Computed values

Formula  Symmetry  System  Method  κL,a [W/(m·K)]  κ_lat (b axis) [W/(m·K)]  Lattice thermal conductivity κl in the c direction [W/(m·K)]
La3CoGaS7  P63  at 300 K  r²SCAN  1.2  1.2  1.7